First-principles data

Ca3PbSe4 in Cmmm was studied in r2SCAN+rVV10, where its volume of the conventional unit cell (Z = 2) equals 428.0 Å³.
Within r2SCAN+U, MgMn2(PO4)2 in C2/c is found to have a volume of the conventional unit cell of 1210 Å³, a number of formula units Z of 8 and a volume per atom of 11.63 Å³.
Within SCAN+rVV10, ordered In0.25Al0.75Sb0.5As0.5 in Cm is found to have a volume of the conventional unit cell of 432.3 Å³ and a number of atoms in the cell of 16.
ScNbRh4 in F-43m was studied in vdW-DF-cx, where its volume of the conventional unit cell (24 atoms) equals 374.3 Å³.
FeGaO2(OH)2 in Fdd2 was studied in r2SCAN+U, where its volume of the conventional unit cell (64 atoms) equals 514.6 Å³.
chalcopyrite LiInTe2 was studied in PBEsol, where its volume of the conventional unit cell (16 atoms) equals 526.6 Å³.
BaTiN2 in P4/nmm was studied in SCAN, where its volume of the conventional unit cell (8 atoms) equals 128.0 Å³ and its volume per atom equals 16.00 Å³.
Within BEEF-vdW, YGa in Cmcm is found to have a volume of the conventional unit cell (Z = 4) of 194.1 Å³.
Cr2Au3Cu in P4/mmm was studied in PBEsol (remark: not the ground state), where its volume of the conventional unit cell (6 atoms) equals 91.69 Å³.
Within r2SCAN, Ta3Co10Ni2Ge in Fmmm is found to have a volume of the conventional unit cell of 746.2 Å³ and a number of atoms in the cell of 64.
Within r2SCAN, Mn2VSbO6 in R3 is found to have a volume of the conventional unit cell (hexagonal axes) of 341.1 Å³ and a number of formula units Z of 3.
ZrZnIn in P63/mmc was studied in r2SCAN, where its volume of the conventional unit cell equals 116.6 Å³ and its number of atoms in the cell equals 6.